Computed values

crystal & symmetry & functional & result \\
\hline
N1 Nb1 Sn1 Ti2 & No. 63 & r2SCAN & energy above hull (E_hull) 53 meV per atom; cohesion energy 5.71 eV/atom; Fermi-level density of states 0.58 per eV per atom; γ_band 6.85 mJ/(mol K²); D_calc 7.00 g cm⁻³; E_form (SOC) -0.943 eV/atom \\
Hf2 Rh4 Si4 Zr1 & No. 71 & r2SCAN & energy above hull (E_hull) 9 meV per atom; cohesion energy 6.43 eV/atom; Fermi-level density of states 0.48 per eV per atom; γ_band 12.3 mJ/(mol K²); D_calc 9.50 g cm⁻³; E_form (SOC) -1.080 eV/atom \\
Ir6 La1 Si4 & No. 187 & r2SCAN & energy above hull (E_hull) 0.0 meV per atom; cohesion energy 6.83 eV/atom; Fermi-level density of states 0.28 per eV per atom; γ_band 7.2 mJ/(mol K²); D_calc 14.13 g cm⁻³; E_form (SOC) -0.863 eV/atom \\
Al5 Ti3 & No. 47 & r2SCAN & energy above hull (E_hull) 14 meV per atom; cohesion energy 4.45 eV/atom; Fermi-level density of states 0.52 per eV per atom; γ_band 9.84 mJ/(mol K²); D_calc 3.65 g cm⁻³ \\